We ran PBEsol+DMFT on Al3Mn in P4_2/mnm, No. 136 and found that its coefficient of the T-linear term in the electronic heat capacity is 16.972 mJ/(mol K²).
We ran PBEsol+DMFT on ZnFe2Y in R3m, No. 160 and found that its coefficient of the T-linear term in the electronic heat capacity is 38.780 mJ/(mol K²).
We ran r2SCAN+rVV10 on OsRb2CsCl8 in P2/m, No. 10 and found that its hull distance is 100 meV atom⁻¹, its cohesive energy E_c is 3.25 eV/atom, its density of states at the Fermi level is 0.51 per eV per atom, its bare electronic specific heat coefficient γ is 14.4 mJ/(mol K²), its calculated density is 3.31 g cm⁻³ and its ΔE_f with SOC is -1.461 eV/atom.
We ran r2SCAN+rVV10 on InBa2P2 in Cmc2_1, No. 36 and found that its hull distance is 104 meV atom⁻¹, its cohesive energy E_c is 3.84 eV/atom, its density of states at the Fermi level is 0.22 per eV per atom, its bare electronic specific heat coefficient γ is 2.55 mJ/(mol K²) and its calculated density is 4.71 g cm⁻³.
We ran r2SCAN on Ta4N5 in I4/m, No. 87 and found that its mean atomic volume V_at (T = 300 K) is 11.26 A^3/atom, its crystal density (300 K) is 13.01 g cm⁻³, its static-lattice bulk modulus is 310 GPa, its 0 K bulk modulus is 304 GPa, its 300 K bulk modulus is 300 GPa and its constant-pressure heat capacity at 300 K is 171.0 J/(mol K).
We ran r2SCAN+rVV10 on C4H4CuN4O6 in Pmna and found that its heat capacity at constant volume (50 K) is 63 J/(mol K), its heat capacity at constant volume (100 K) is 118 J/(mol K), its heat capacity at constant volume (200 K) is 175 J/(mol K), its heat capacity at constant volume (298 K) is 224 J/(mol K), its heat capacity at constant volume (600 K) is 334 J/(mol K) and its heat capacity at constant volume (1000 K) is 399 J/(mol K).
When Zr2NbSb in P4/mmm is calculated with PBEsol+DMFT, the coefficient of the T-linear term in the electronic heat capacity is 6.296 mJ/(mol K²).
When Zn2Rh4MnZr in P4/mmm, No. 123 is calculated with r2SCAN, the hull distance is 0.0 meV atom⁻¹, the cohesive energy E_c is 4.87 eV/atom, the density of states at the Fermi level is 0.46 per eV per atom, the bare electronic specific heat coefficient γ is 8.64 mJ/(mol K²) and the calculated density is 9.90 g cm⁻³.